DFT results

DFT-r2SCAN run on Fe5Ta4Ti (P4/mmm) finished: interband ε2 (3 eV) = 21, interband ε2 (5 eV) = 14
DFT-r2SCAN run on BaPdPt2 (R-3m) finished: interband ε2 (3 eV) = 12, interband ε2 (5 eV) = 6.3
DFT-r2SCAN run on La2Ni4BiAs3 (P-4m2) finished: interband ε2 (3 eV) = 11, interband ε2 (5 eV) = 7.6
r2SCAN+rVV10 run on Cu2Se4V (P-42m) finished: interband ε2 (3 eV) = 6.7, interband ε2 (5 eV) = 4.1